DFT results

PBEsol+U gives GdSbO<sub>4</sub> (space group P2/c) (remark: another spin order may be lower) a magnetic moment of 7.00 μB/formula unit.
PBEsol+SOC gives FeCoAl<sub>2</sub> (space group P4/mmm) a magnetic moment of 0.48 μB per formula unit.
vdW-DF3-opt2 gives SrCl<sub>2</sub> (space group P-3m1) a total spin moment of 0.00 μB/formula unit.
r2SCAN+U predicts that Sr3CoRuO6 (space group C2/c) has a magnetic moment of 0.00 μB/formula unit.
r2SCAN+rVV10 gives digenite (Cu<sub>9</sub>S<sub>5</sub>) a magnetic moment of 0.00 μB per formula unit.
DFT (r2SCAN) predicts that CeUCu<sub>2</sub>As<sub>2</sub>O<sub>2</sub> (space group P4mm) has a total magnetic moment per formula unit of 2.3 μB.
DFT (r2SCAN) gives CuFe<sub>3</sub>O<sub>6</sub> (space group R3) a total magnetization per formula unit of 3.0 Bohr magnetons.
r2SCAN+rVV10 predicts that LaRh<sub>2</sub>Be<sub>2</sub> (space group I4/mmm) has a total magnetic moment of 0.00 μB/formula unit.
r2SCAN+U gives Fe2VO4(AsO4) (space group Amm2) a total spin moment of 0.00 μB per formula unit.
DFT (r2SCAN) gives Sc<sub>4</sub>AgAl (space group C2/m) a magnetic moment per formula unit of 2.93 μB.
hybrid DFT (HSE06) predicts that YHTe (space group P-6m2) has a total magnetization per formula unit of 0.00 Bohr magnetons.
OFR2 gives alpha-MnAs (space group P6<sub>3</sub>/mmc) a total spin moment of 3.1 μB/formula unit.
r2SCAN+rVV10 gives YCoGaTe<sub>5</sub> (space group C2/m) (remark: the magnetic order is undecided) a net moment per formula unit of 0.25 μB.
DFT (r2SCAN) gives YHf3 (space group Pm-3m) (remark: the magnetic order is undecided) a magnetic moment per formula unit of 0.65 μB.
DFT (r2SCAN) predicts that NaCeSe<sub>2</sub> (space group R-3m) (remark: the magnetic order is undecided) has a total spin moment of 0.00 μB per formula unit.
DFT (PBEsol) gives Co<sub>7</sub>Pd<sub>2</sub> (space group P-31m) (remark: another spin order may be lower) a magnetic moment of 12.63 μB/formula unit.
DFT (r2SCAN) predicts that FeIr (space group Pm-3m) has a magnetic moment of 0.00 μB/formula unit.
DFT (PBEsol) gives Mg<sub>2</sub>MnNi<sub>2</sub> (space group I4/mmm) (remark: the magnetic order is undecided) a magnetic moment per formula unit of 0.00 μB.
r2SCAN+rVV10 gives ReSbO<sub>6</sub> (space group R-3) a net magnetic moment of 0.00 μB/formula unit.
WC predicts that olivine LiFeAsO<sub>4</sub> (remark: not the ground state) has a magnetic moment of 4.01 μB/formula unit.
DFT (r2SCAN) predicts that Ta<sub>3</sub>Nb<sub>13</sub> (space group Amm2) has a net moment of 0.00 μB/formula unit.
DFT (r2SCAN) gives Ca2Pt7InP3 (space group I-4m2) a magnetic moment per formula unit of 0.00 μB.
r2SCAN+rVV10 gives Ba4GeP4 (space group P-43n) a total magnetization per formula unit of 0.00 Bohr magnetons.
r2SCAN+rVV10 predicts that V<sub>2</sub>WO<sub>8</sub> (space group Cmcm) has a net magnetic moment of 0.00 μB per formula unit.